| Crystal | Symmetry | Functional | Anisotropic Eliashberg T$_{c}$ (r2SCAN) [K] |
|---|---|---|---|
| LaBi$_{2}$ | Pnnm, #58 | anisotropic Eliashberg theory in r2SCAN | 0.5 |
| AlB2-type ScB2 | P6/mmm | anisotropic Eliashberg theory in r2SCAN | 0.2 |